First-principles data

Ga4ZnBe3As4Te4 (P2221) was studied in r²SCAN, where its unit cell volume equals 749.8 Å³ and its number of formula units Z equals 2.

Within GGA-PBEsol, CrNb2N3 (I4/mmm) is found to have a unit cell volume of 119.3 Å³, a number of atoms in the cell of 12 and a volume per atom of 9.941 Å³.

NiHfSi2 (P4/mmm) was studied in GGA-PBE, where its volume of the conventional unit cell (4 atoms) equals 57.40 Å³.

Within r²SCAN, TaK3Te4 (I-43m) is found to have a cell volume of 631.2 Å³ and a number of formula units Z of 2.

LiAuTe4 (P2/c) was studied in PBE+D3, where its unit cell volume (Z = 2) equals 338.4 Å³.

AlSb (F-43m) was studied in r2SCAN+D4, where its volume of the conventional unit cell equals 233.4 Å³ and its number of atoms in the cell equals 8.

Within EAM (force field), B33 TiNi (Cmcm) (remark: doubtful: it relaxed to a cell whose proportions differ from the given one's by over 8%) is found to have a unit cell volume of 113.9 Å³ and a number of atoms in the cell of 8.

SnCuAg2Te4 (C2) was studied in PET-OMat-S (machine-learned potential), where its unit-cell volume (Z = 2) equals 506.7 Å³ and its volume per atom equals 31.67 Å³.

Mg3SiS (Imma) was studied in vdW-DF2, where its unit-cell volume (Z = 4) equals 456.7 Å³ and its volume per atom equals 22.83 Å³.

Within SevenNet-l3i5 (machine-learned potential), PbSn2ZnO4 (I4mm) is found to have a unit cell volume (16 atoms) of 297.8 Å³ and a volume per atom of 18.61 Å³.

ZnCr2O4 (Fd-3m) was studied in r2SCAN+U, where its volume of the unit cell equals 577.9 Å³, its number of atoms in the cell equals 56 and its volume per atom equals 10.32 Å³.

Heusler FeCo2Ge was studied in MACE-MPA-0 (machine-learned potential), where its volume of the unit cell (16 atoms) equals 188.5 Å³.